Simulation summary

orthorhombic palladium disulfide was studied in r2SCAN+SOC (remark: The undoped crystal's own electrons and holes change the coefficient by 10 μV/K or more up to 10¹⁹ per cm³ at 300 K, up to 10²⁰ at 600 K and up to 10²⁰ at 900 K, and the second set's often at heavier doping and lower temperature too. Those values, of which some even have their sign reversed, hang on the gap, and on giving electrons and holes the same relaxation time. r2SCAN usually makes a gap too narrow. HSE06 gives these bands a gap of 0.86 eV), where its intrinsic electrical conductivity in the c direction divided by the relaxation time at 300 K equals 0.82 ×10¹⁸ per Ω m s, its intrinsic electrical conductivity in the c direction divided by the relaxation time at 600 K equals 4.4 ×10¹⁸ per Ω m s and its intrinsic electrical conductivity in the c direction divided by the relaxation time at 900 K equals 9.7 ×10¹⁸ per Ω m s.
Within r2SCAN+SOC, AgGaTeSe (I212121) (remark: The undoped crystal's own electrons and holes change the coefficient by 10 μV/K or more up to 10¹⁸ per cm³ at 900 K, and the second set's often at heavier doping and lower temperature too. Those values hang on the gap, and on giving electrons and holes the same relaxation time. r2SCAN usually makes a gap too narrow. HSE06 gives these bands a gap of 1.18 eV) is found to have an undoped electrical conductivity over relaxation time along the a axis at 600 K of 0.0031 ×10¹⁸ per Ω m s, an undoped electrical conductivity over relaxation time along the a axis at 900 K of 0.061 ×10¹⁸ per Ω m s, a conductivity-to-relaxation-time ratio (undoped, b direction, 600 K) of 0.0026 ×10¹⁸ per Ω m s, a conductivity-to-relaxation-time ratio (undoped, b direction, 900 K) of 0.053 ×10¹⁸ per Ω m s, an intrinsic electrical conductivity in the c direction divided by the relaxation time at 600 K of 0.0032 ×10¹⁸ per Ω m s and an intrinsic electrical conductivity in the c direction divided by the relaxation time at 900 K of 0.063 ×10¹⁸ per Ω m s.
CdHgTe2 (Cm) was studied in r2SCAN+SOC (remark: The undoped crystal's own electrons and holes change the coefficient by 10 μV/K or more up to 10¹⁸ per cm³ at 300 K, up to 10¹⁹ at 600 K and up to 10¹⁹ at 900 K, and the second set's often at heavier doping and lower temperature too. Those values, of which some even have their sign reversed, hang on the gap, and on giving electrons and holes the same relaxation time. r2SCAN usually makes a gap too narrow. HSE06 gives these bands a gap of 0.46 eV), where its undoped σ/τ along the least conducting axis at 300 K equals 0.12 ×10¹⁸ per Ω m s, its undoped σ/τ along the least conducting axis at 600 K equals 0.60 ×10¹⁸ per Ω m s and its undoped σ/τ along the least conducting axis at 900 K equals 1.3 ×10¹⁸ per Ω m s.
Within HSE06+SOC, HgAg2SiO4 (Fmm2) is found to have an intrinsic σ/τ at 600 K of 0.00019 ×10¹⁸ per Ω m s and an intrinsic σ/τ at 900 K of 0.013 ×10¹⁸ per Ω m s.
Tl4O3 (P2_1/m) was studied in r2SCAN+SOC (remark: The undoped crystal's own electrons and holes change the coefficient by 10 μV/K or more up to 10¹⁸ per cm³ at 900 K, and the second set's often at heavier doping and lower temperature too. Those values hang on the gap, and on giving electrons and holes the same relaxation time. r2SCAN usually makes a gap too narrow. HSE06 gives these bands a gap of 1.19 eV), where its electrical conductivity per relaxation time σ/τ of the undoped material in its most conductive direction at 600 K equals 0.0015 ×10¹⁸ per Ω m s, its electrical conductivity per relaxation time σ/τ of the undoped material in its most conductive direction at 900 K equals 0.050 ×10¹⁸ per Ω m s, its electrical conductivity divided by relaxation time (undoped, second-best conducting axis, 600 K) equals 0.0011 ×10¹⁸ per Ω m s, its electrical conductivity divided by relaxation time (undoped, second-best conducting axis, 900 K) equals 0.038 ×10¹⁸ per Ω m s, its undoped σ/τ along the least conducting axis at 600 K equals 0.0010 ×10¹⁸ per Ω m s and its undoped σ/τ along the least conducting axis at 900 K equals 0.036 ×10¹⁸ per Ω m s.
CuNaSe (P4/nmm) was studied in r2SCAN+SOC (remark: The undoped crystal's own electrons and holes change the coefficient by 10 μV/K or more up to 10¹⁸ per cm³ at 600 K and up to 10¹⁹ at 900 K, and the second set's often at heavier doping and lower temperature too. Those values, of which some even have their sign reversed, hang on the gap, and on giving electrons and holes the same relaxation time. r2SCAN usually makes a gap too narrow. HSE06 gives these bands a gap of 1.16 eV), where its intrinsic σ/τ at 300 K equals 5.4e-05 ×10¹⁸ per Ω m s, its intrinsic σ/τ at 600 K equals 0.030 ×10¹⁸ per Ω m s and its intrinsic σ/τ at 900 K equals 0.32 ×10¹⁸ per Ω m s.
Within HSE06+SOC, Pb2Mg2Ba (P4/nmm) is found to have an intrinsic σ/τ at 300 K of 250 ×10¹⁸ per Ω m s, an intrinsic σ/τ at 600 K of 240 ×10¹⁸ per Ω m s and an intrinsic σ/τ at 900 K of 230 ×10¹⁸ per Ω m s.
Within r2SCAN+SOC, BiCuPtS3 (P212121) (remark: The undoped crystal's own electrons and holes change the coefficient by 10 μV/K or more up to 10¹⁹ per cm³ at 600 K and up to 10²⁰ at 900 K, and the second set's often at heavier doping and lower temperature too. Those values, of which some even have their sign reversed, hang on the gap, and on giving electrons and holes the same relaxation time. r2SCAN usually makes a gap too narrow) is found to have an intrinsic electrical conductivity in the c direction divided by the relaxation time at 300 K of 0.00027 ×10¹⁸ per Ω m s, an intrinsic electrical conductivity in the c direction divided by the relaxation time at 600 K of 0.079 ×10¹⁸ per Ω m s and an intrinsic electrical conductivity in the c direction divided by the relaxation time at 900 K of 0.63 ×10¹⁸ per Ω m s.
Within r2SCAN+SOC, InGeS3 (C2/m) (remark: The undoped crystal's own electrons and holes change the coefficient by 10 μV/K or more up to 10¹⁹ per cm³ at 900 K, and the second set's often at heavier doping and lower temperature too. Those values hang on the gap, and on giving electrons and holes the same relaxation time. r2SCAN usually makes a gap too narrow. HSE06 gives these bands a gap of 1.41 eV) is found to have an electrical conductivity per relaxation time σ/τ of the undoped material in its most conductive direction at 600 K of 0.0030 ×10¹⁸ per Ω m s, an electrical conductivity per relaxation time σ/τ of the undoped material in its most conductive direction at 900 K of 0.11 ×10¹⁸ per Ω m s, an electrical conductivity divided by relaxation time (undoped, second-best conducting axis, 600 K) of 0.00072 ×10¹⁸ per Ω m s, an electrical conductivity divided by relaxation time (undoped, second-best conducting axis, 900 K) of 0.022 ×10¹⁸ per Ω m s, an undoped σ/τ along the least conducting axis at 600 K of 0.00050 ×10¹⁸ per Ω m s and an undoped σ/τ along the least conducting axis at 900 K of 0.015 ×10¹⁸ per Ω m s.
Within r2SCAN+SOC, GaSr2GeP (P2_1/m) (remark: The undoped crystal's own electrons and holes change the coefficient by 10 μV/K or more up to 10¹⁸ per cm³ at 300 K, up to 10¹⁹ at 600 K and up to 10²⁰ at 900 K, and the second set's often at heavier doping and lower temperature too. Those values hang on the gap, and on giving electrons and holes the same relaxation time. r2SCAN usually makes a gap too narrow. HSE06 gives these bands a gap of 0.39 eV) is found to have an undoped σ/τ along the least conducting axis at 300 K of 0.062 ×10¹⁸ per Ω m s, an undoped σ/τ along the least conducting axis at 600 K of 0.56 ×10¹⁸ per Ω m s and an undoped σ/τ along the least conducting axis at 900 K of 1.4 ×10¹⁸ per Ω m s.
Within r2SCAN+SOC, PtAu2F6 (P21/c) (remark: The undoped crystal's own electrons and holes change the coefficient by 10 μV/K or more up to 10¹⁹ per cm³ at 600 K and up to 10²⁰ at 900 K, and the second set's often at heavier doping and lower temperature too. Those values hang on the gap, and on giving electrons and holes the same relaxation time. r2SCAN usually makes a gap too narrow. HSE06 gives these bands a gap of 1.52 eV) is found to have an undoped σ/τ along the least conducting axis at 300 K of 5.3e-06 ×10¹⁸ per Ω m s, an undoped σ/τ along the least conducting axis at 600 K of 0.0046 ×10¹⁸ per Ω m s and an undoped σ/τ along the least conducting axis at 900 K of 0.049 ×10¹⁸ per Ω m s.
Within r2SCAN+SOC, Os3MgB4 (Cmcm) (remark: The undoped crystal's own electrons and holes change the coefficient by 10 μV/K or more up to 10²¹ per cm³ at 300 K, up to 10²¹ at 600 K and up to 10²¹ at 900 K, and the second set's often at heavier doping and lower temperature too. Those values, of which some even have their sign reversed, hang on the overlap, and on giving electrons and holes the same relaxation time. r2SCAN can close a real gap. HSE06 gives these bands no gap) is found to have an intrinsic σ/τ at 300 K of 230 ×10¹⁸ per Ω m s, an intrinsic σ/τ at 600 K of 220 ×10¹⁸ per Ω m s and an intrinsic σ/τ at 900 K of 210 ×10¹⁸ per Ω m s.
Within HSE06+SOC, CdAg2SiTe4 (I-42m) is found to have an intrinsic σ/τ at 600 K of 0.00036 ×10¹⁸ per Ω m s and an intrinsic σ/τ at 900 K of 0.014 ×10¹⁸ per Ω m s.
Within r2SCAN+SOC, AlIn2Sb3 (I-4m2) (remark: The undoped crystal's own electrons and holes change the coefficient by 10 μV/K or more up to 10¹⁹ per cm³ at 900 K, and the second set's often at heavier doping and lower temperature too. Those values hang on the gap, and on giving electrons and holes the same relaxation time. r2SCAN usually makes a gap too narrow. HSE06 gives these bands a gap of 0.70 eV) is found to have an undoped electrical conductivity over relaxation time along the a axis at 300 K of 4.8e-05 ×10¹⁸ per Ω m s, an undoped electrical conductivity over relaxation time along the a axis at 600 K of 0.018 ×10¹⁸ per Ω m s, an undoped electrical conductivity over relaxation time along the a axis at 900 K of 0.17 ×10¹⁸ per Ω m s, an intrinsic electrical conductivity in the c direction divided by the relaxation time at 600 K of 0.014 ×10¹⁸ per Ω m s and an intrinsic electrical conductivity in the c direction divided by the relaxation time at 900 K of 0.13 ×10¹⁸ per Ω m s.
Within r2SCAN+SOC, Bi3Ba4SbO12 (C2/m) (remark: The undoped crystal's own electrons and holes change the coefficient by 10 μV/K or more up to 10¹⁸ per cm³ at 900 K, and the second set's often at heavier doping and lower temperature too. Those values hang on the gap, and on giving electrons and holes the same relaxation time. r2SCAN usually makes a gap too narrow. HSE06 gives these bands a gap of 1.33 eV) is found to have an intrinsic σ/τ at 600 K of 0.0017 ×10¹⁸ per Ω m s and an intrinsic σ/τ at 900 K of 0.056 ×10¹⁸ per Ω m s.
Within HSE06+SOC, Sn2Ni2NbSc (R3m) is found to have an undoped electrical conductivity over relaxation time along the a axis at 300 K of 6e-05 ×10¹⁸ per Ω m s, an undoped electrical conductivity over relaxation time along the a axis at 600 K of 0.055 ×10¹⁸ per Ω m s, an undoped electrical conductivity over relaxation time along the a axis at 900 K of 0.65 ×10¹⁸ per Ω m s, an intrinsic electrical conductivity in the c direction divided by the relaxation time at 300 K of 3.5e-05 ×10¹⁸ per Ω m s, an intrinsic electrical conductivity in the c direction divided by the relaxation time at 600 K of 0.033 ×10¹⁸ per Ω m s and an intrinsic electrical conductivity in the c direction divided by the relaxation time at 900 K of 0.39 ×10¹⁸ per Ω m s.